Calculated properties

Calculations on CsHO (Cmc21) with PBEsol yield a unit cell volume (12 atoms) of 209.9 Å³.

Calculations on Ga2Te3Se2 (C2/m, no. 12) with HSE06+D3(BJ) yield a unit cell volume (Z = 2) of 375.2 Å³.